{"compound": "NbH2 on Si(111)", "method": "DFT-r2SCAN", "interface energy [J/m²]": 0.87}
{"compound": "double perovskite Ba2ScTaO6", "space_group": "Fm-3m", "method": "DFT-r2SCAN", "rms displacement along one axis at 0 K (Ba) [Å]": 0.035, "rms displacement along one axis at 0 K (Sc) [Å]": 0.039, "rms displacement along one axis at 0 K (Ta) [Å]": 0.026, "rms displacement along one axis at 0 K (O) [Å]": 0.059}
{"compound": "tetragonal Ti4Fe", "space_group": "I4/m", "system": "at 6 gigapascals", "method": "PET-OMat-S (machine-learned potential)", "volume [Å³ per atom]": 14.8}
{"compound": "NbFe2", "space_group": "Fd-3m", "method": "DFT-r2SCAN", "electrons per atom (filled shells, Nb 4d)": 4.3, "band centre from the Fermi level (filled shells, Nb 4d) [eV]": -2.25, "electrons per atom (filled shells, Fe 3d)": 6.7, "band centre from the Fermi level (filled shells, Fe 3d) [eV]": -2.66}
{"compound": "monoclinic C13H15ClN2O", "space_group": "P21", "method": "r²SCAN+rVV10", "gap slope with pressure [meV/GPa]": -92.6, "calculated gap slope with log volume [eV]": 1.25, "calculated least direct gap slope with log volume [eV]": 1.25, "hydrostatic bulk modulus [GPa]": 13.5}
{"compound": "HfZrO4", "space_group": "Pc", "system": "La on Zr's site next to Sr on Hf's site, an ordered alloy", "method": "DFT-r2SCAN", "remark": "the host may rearrange around La_Zr–Sr_Hf(+2); the host may rearrange around La_Zr–Sr_Hf(+1)", "transition level above valence band (+2/+1) [eV]": -0.17}
{"compound": "Mg6MnS8", "space_group": "Fm-3m", "method": "DFT-HSE06", "calculated least direct gap [eV]": 1.65}
{"compound": "tetragonal Zr5Cr", "space_group": "P4/mmm", "method": "DFT-r2SCAN", "net moment [μB per atom]": 0.00}
{"compound": "P4/nmm SnO(001) on F-43m LiAlSi(100)", "method": "r²SCAN+rVV10 with HSE06 band edges", "valence offset (film less substrate) [eV]": -0.07, "conduction offset (film less substrate) [eV]": -0.29}
{"compound": "I4/mmm ZrH2(101) on Fm-3m Co2FeAl(100)", "method": "r²SCAN+rVV10", "work of separation [J/m²]": 3.70, "shortest distance across [Å]": 1.61, "contact potential [eV]": -0.29}
{"compound": "rhombohedral Mo3C2", "space_group": "R-3c", "method": "DFT-r2SCAN", "energy of formation [eV per atom]": -0.07, "measured": "Mo3C2 (phase not stated): formation enthalpy -64 kJ/mol"}
{"compound": "CrBO3", "space_group": "R-3c", "system": "(10-14) surface, ending in O over CrBO, from the bulk band edges", "method": "r²SCAN+U", "surface electron affinity [eV]": 4.20}
{"compound": "orthorhombic FeGaO3", "space_group": "Pna21", "method": "r²SCAN+U", "switching barrier upper bound [meV/atom]": 116, "polar well depth upper bound [meV/atom]": 107, "ideal switching field upper bound [MV/cm]": 193, "non-polar reference's energy above the crystal [meV/atom]": 107}
{"compound": "monoclinic NaTl2PuF6", "space_group": "C2/m", "method": "DFT-r2SCAN", "energy above hull [meV/atom]": 58, "cohesive energy [eV/atom]": 4.34, "density [g/cm³]": 7.30, "formation energy with spin-orbit coupling [eV/atom]": -2.911}
{"compound": "chalcopyrite ZnSnP2", "space_group": "I-42d", "system": "Li on Zn's site, in the growth that favours it most", "method": "r²SCAN with HSE06 band edges", "formation energy with Fermi level at valence band top (charge 0) [eV]": 1.23, "formation energy with Fermi level at valence band top (charge -1) [eV]": 1.27}
{"compound": "cubic SrYAl4", "space_group": "F-43m", "system": "(110) biaxial strain, ε_∥ = +1%, ε_⊥ = 0", "method": "DFT-PBEsol", "lowest optical phonon at the zone centre (negative if imaginary) [cm⁻¹]": 134.7}